DFT results

Q: What does r²SCAN+U give for monoclinic Li2Mn(SO4)2 [No. 14]?
A: The magnetic moment per atom is 0.00 μB/atom.

Q: What does r2SCAN meta-GGA give for orthorhombic SrFe2PN [No. 63]?
A: The magnetic moment per atom is 0.00 μB/atom.

Task: estimate the r²SCAN+U result for triclinic Ba4Co3NbO12 [No. 1].
Answer: magnetic moment per atom 0.00 μB/atom

Task: estimate the r2SCAN meta-GGA result for Ti3GaC [Pmmn].
Answer: magnetic moment per atom 0.00 μB/atom

Task: estimate the r2SCAN meta-GGA result for tetragonal Zr4CoBi2 [No. 140].
Answer: magnetic moment per atom 0.00 μB/atom

Task: estimate the r²SCAN+rVV10 result for monoclinic Rb2LiNp2Se6 [No. 12].
Answer: magnetic moment per atom 0.00 μB/atom

Q: What does r2SCAN meta-GGA give for tetragonal Cu2PdCo4Pt [No. 123]?
A: The magnetic moment per atom is 1.07 μB/atom.

Task: estimate the HSE06+D3 result for monoclinic HfTiS6 [No. 6].
Answer: magnetic moment per atom 0.00 μB/atom

Q: What does v2-sregTM give for tetragonal EuCu2Si2 [No. 139] (at 16 gigapascals)?
A: The magnetic moment per atom is 1.32 μB/atom.

Task: estimate the r²SCAN+U+rVV10 result for orthorhombic NiPt2F11 [No. 72].
Answer: magnetic moment per atom 0.21 μB/atom

Task: estimate the r2SCAN meta-GGA result for orthorhombic Ba3SrIn [No. 51].
Answer: magnetic moment per atom 0.00 μB/atom

Q: What does r²SCAN+rVV10 give for CsCrP2Se4S3 [C2]?
A: The magnetic moment per atom is 0.00 μB/atom.

Q: What does r2SCAN meta-GGA give for monoclinic Sr3BiO5 [No. 14]?
A: The magnetic moment per atom is 0.00 μB/atom.

Task: estimate the WC result for cubic VPd3 [No. 221] (moments aligned ↑↑↓↓).
Answer: magnetic moment per atom 0.00 μB/atom

Q: What does r²SCAN+rVV10 give for triclinic Li3AgZn2In2Al2S10 [No. 1]?
A: The magnetic moment per atom is 0.00 μB/atom.

Task: estimate the TM result for FeNiAs [P-62m] (spins parallel).
Answer: magnetic moment per atom 0.63 μB/atom

Q: What does r²SCAN+rVV10 give for monoclinic CoC6O2N6H8 [No. 12]?
A: The magnetic moment per atom is 0.13 μB/atom.

Task: estimate the mBEEF result for tetragonal HfTiIr2Co2Ga2 [No. 115].
Answer: magnetic moment per atom 0.25 μB/atom

Q: What does r2SCAN meta-GGA give for La2CoIr3As4 [P-4m2]?
A: The magnetic moment per atom is 0.00 μB/atom.

Task: estimate the r2SCAN meta-GGA result for tetragonal NbNi6Zn [No. 123].
Answer: magnetic moment per atom 0.06 μB/atom

Task: estimate the r2SCAN meta-GGA result for monoclinic NaMgBO3 [No. 12].
Answer: magnetic moment per atom 0.00 μB/atom

Q: What does r2SCAN meta-GGA give for triclinic Fe16Al6GeO32 [No. 1]?
A: The magnetic moment per atom is 1.16 μB/atom.

Task: estimate the r2SCAN meta-GGA result for rhombohedral MnPt4Al3 [No. 166].
Answer: magnetic moment per atom 0.55 μB/atom

Q: What does r²SCAN+U give for monoclinic Ba2CePuO6 [No. 14]?
A: The magnetic moment per atom is 0.40 μB/atom.

Q: What does r²SCAN+U give for monoclinic CuMn3(PO4)4 [No. 6]?
A: The magnetic moment per atom is 0.42 μB/atom.

Task: estimate the HSE06 hybrid DFT result for tetragonal BaMn2P2O [No. 123].
Answer: magnetic moment per atom 0.00 μB/atom

Task: estimate the r2SCAN meta-GGA result for trigonal Li4BiCu3Sb6S14 [No. 143].
Answer: magnetic moment per atom 0.00 μB/atom

Task: estimate the r²SCAN+U result for Zn2V4O9 [C2/c] (remark: the magnetic order is undecided).
Answer: magnetic moment per atom 0.00 μB/atom

Q: What does r2SCAN meta-GGA give for K2Cu3P4O12F4 [P21/c]?
A: The magnetic moment per atom is 0.04 μB/atom.

Task: estimate the r2SCAN meta-GGA result for tetragonal CaNiSi [No. 129].
Answer: magnetic moment per atom 0.00 μB/atom

Task: estimate the r2SCAN meta-GGA result for hexagonal In2CoSn [No. 194].
Answer: magnetic moment per atom 0.31 μB/atom

Q: What does r2SCAN meta-GGA give for rhombohedral EuCu4As2 [No. 166]?
A: The magnetic moment per atom is 0.98 μB/atom.